DFT results

DFT-r2SCAN predicts that La<sub>8</sub>IrAg<sub>2</sub> (C2/m, #12) has a magnetisation of 0.026 T and a spin polarisation at Fermi level of -1 %.

DFT-r2SCAN gives SrYAl6 (Pmm2) a states at the Fermi level per eV per atom of its element (Sr 4d) of 0.39, a states at the Fermi level per eV per atom of its element (Y 4d) of 0.80 and a states at the Fermi level per eV per atom of its element (Al 3p) of 0.28.

DFT (LDA) gives Sr2PdCu (R3m) a density of states within about 0.2 eV of the Fermi level of 0.644 states/eV per atom and a mean Fermi velocity of 4.525 10⁵ m/s.

DFT-PBEsol gives ordered Sr<sub>0.25</sub>Ca<sub>0.75</sub>Ge (Cm, #8) (+2% [100] uniaxial strain, lateral dimensions fixed) a density of states within about 0.2 eV of the Fermi level of 0.435 states/eV per atom, an energy relative to the unstrained cell of 2.969 meV/atom and a uniaxial stress, positive in tension of 1.801 GPa.

DFT-r2SCAN predicts that Ti<sub>4</sub>InSnC<sub>2</sub> (P-6m2, #187) has an energy of formation of -0.80 eV/atom.

r2SCAN+rVV10 predicts that TiSn2Se4 (Pbam) has a volume of 26.7 Å³/atom.

WC predicts that NbNiGe (Pnma, #62) has a density of states within about 0.4 eV of the Fermi level of 0.627 states/eV per atom.

DFT-r2SCAN gives RhPtGa (Pnma, #62) a mean Bader charge (Rh) of -0.18 e, a mean Bader charge (Pt) of -0.66 e and a mean Bader charge (Ga) of 0.83 e.

DFT-r2SCAN gives WMo6 (I4/mmm) a nearest neighbours (Mo–Mo) of 2.73 Å and a nearest neighbours (W–Mo) of 2.73 Å.

r2SCAN with HSE06 band edges gives a missing Si atom in olivine-type Ca<sub>2</sub>SiS<sub>4</sub> (remark: further charges may be stable) a transition level above valence band (+2/0) of 1.55 eV, a transition level below conduction band (+2/0) of 2.70 eV, a transition level above valence band (0/-2) of 2.59 eV, a transition level below conduction band (0/-2) of 1.66 eV, a transition level above valence band (-2/-3) of 2.94 eV and a transition level below conduction band (-2/-3) of 1.31 eV.

DFT-r2SCAN gives CaSiTeO<sub>6</sub> (P312, #149) a hole mass (in the ab plane) of 9.3 m_e and a hole mass (along c) of 4.5 m_e.

DFT-r2SCAN predicts that PdGa<sub>5</sub> (I4/mcm, #140) has a superconducting gap of 0.12 meV, a London penetration depth of 47 nm, a coherence length of 1100 nm, a Sommerfeld coefficient with phonon enhancement of 4.2 mJ/(K² mol of formula units), a states of both spins at Fermi level of 0.20 per eV per atom and a plasma energy of 5.1 eV.

r2SCAN+U+rVV10 predicts that NH<sub>4</sub>VBr<sub>3</sub> (P6<sub>3</sub>, #173) has a nearest neighbours (N–H) of 1.02 Å, a nearest neighbours (H–Br) of 2.43 Å and a nearest neighbours (V–Br) of 2.64 Å.

DFT-PBEsol gives LaSiBi<sub>2</sub> (P4/mmm, #123) a bulk modulus of 64 GPa.

r2SCAN+U predicts that Sr5FeTi4O15 (C2/m) has a volume of 11.9 Å³/atom.

DFT-r2SCAN gives HfZr2N3 (Immm) a quadrupole coupling size (Zr) of 6.57 MHz and a highest NQR line (Zr) of 1.92 MHz.

r2SCAN+U predicts that Zn<sub>3</sub>Ni<sub>2</sub>Mn<sub>4</sub>O<sub>12</sub> (C2/c, #15) has a magnetisation of 0.54 T.

DFT-HSE06 gives NaDyTe<sub>2</sub> (R-3m, #166) (remark: 4f levels left out) a calculated band gap of 1.77 eV.

DFT-r2SCAN gives Cr<sub>2</sub>C (P-3m1, #164) a states at the Fermi level of 0.71 per eV per atom.

r2SCAN+U predicts that FeNa₂O₄Tl (No. 10) has an electron mass (at 4° from a) of 0.29 m_e, an electron mass (along b) of 0.37 m_e and an electron mass (at 4° from the normal to the ab plane) of 0.57 m_e.

DD-r2SCANH gives δ-VPO<sub>5</sub> a calculated band gap of 4.57 eV.

DFT-r2SCAN gives Ba<sub>3</sub>ScTa<sub>2</sub>O<sub>9</sub> (P-3m1, #164) a unscreened plasma energy of free electrons of 2.92 eV, a least unscreened plasma energy over polarisations of 2.86 eV, a lowest plasmon of 1.35 eV, a width of clear window above plasmon of 3.35 eV, a sunlight absorbed by an opaque piece of 72 % and a daylight through a 10 nm film of 96 %.

DFT-r2SCAN predicts that W<sub>2</sub>Mn<sub>2</sub>Fe<sub>2</sub>GaAl (P-4m2, #115) has a shear modulus of 101 GPa, a Young's modulus of 251 GPa, a Poisson ratio of 0.24, a density of 10.8 g/cm³, a hydrostatic bulk modulus of 164 GPa and a universal anisotropy index of 0.79.

DFT-r2SCAN predicts that a random substitutional alloy of Cu<sub>2</sub>HgSiSe<sub>1.5</sub>S<sub>2.5</sub> (Pmn2<sub>1</sub>, #31) has a mixing energy of 5.4 meV/atom, an interaction parameter of 0.046 eV per shared site, a density of 5.64 g/cm³ and a volume above Vegard's law of 0.0 %.

DFT-r2SCAN gives Zr3Ni (P4/mmm) a shear modulus of 45.0 GPa, a Young's modulus of 119 GPa, a Poisson ratio of 0.33, a density of 7.05 g/cm³, a hydrostatic bulk modulus of 113 GPa and a universal anisotropy index of 0.43.

r2SCAN+rVV10 predicts that Cs<sub>3</sub>KTh<sub>2</sub>S<sub>6</sub> (C2/m, #12) has a field gradient Vzz (K) of 2.65 ×10²¹ V/m², a field gradient's asymmetry (K) of 0.51, a quadrupole coupling size (K) of 3.86 MHz, a highest NQR line (K) of 2.01 MHz, a field gradient Vzz (Th) of 19.0 ×10²¹ V/m² and a field gradient's asymmetry (Th) of 0.33.

DFT-PBEsol gives In<sub>3</sub>Ga<sub>2</sub>As<sub>2</sub>P<sub>3</sub> (R3m, #160) (remark: doubtful: the gap is so narrow that the bands may be crossed or inverted) a calculated smallest direct gap of 0.050 eV.

r2SCAN+rVV10 predicts that LiSH·H<sub>2</sub>O (C2/m, #12) has an energy above hull of 0.0 meV/atom, a cohesive energy of 3.41 eV/atom and a density of 1.41 g/cm³.

DFT-PBEsol predicts that Ta<sub>6</sub>O (C2/m, #12) (+2.4% (001) biaxial strain, out-of-plane dimension fixed) has a lowest optical phonon at the zone centre (negative if imaginary) of 93.29 cm⁻¹.

r2SCAN and HSE06 predicts that LiBa2Fe2N3 (C2/c) has an electronic permittivity of 7.06, an ionic permittivity of 9.85, a refractive index of 2.66, a birefringence of 0.437, a reflectance below the gap of 0.205 and an electronic polarisability of 21.9 Å³ per formula unit.

DFT-r2SCAN gives ScZnAl (Immm) a quadrupole coupling size (Zn) of 13.8 MHz, a highest NQR line (Zn) of 4.13 MHz, a field gradient Vzz (Al) of 2.57 ×10²¹ V/m², a field gradient's asymmetry (Al) of 0.02, a quadrupole coupling size (Al) of 9.11 MHz and a highest NQR line (Al) of 2.73 MHz.

r2SCAN+rVV10 gives Y3In3TiTe8 (R-3m) (remark: metallic, and in good metals electrons carry most of the heat) a bulk over shear modulus of 1.35, a longitudinal sound speed of 3.29 km/s, a transverse sound speed of 2.01 km/s, a mean sound speed of 2.22 km/s, a Debye temperature of 206 K and a minimum lattice thermal conductivity of 0.39 W/(m K).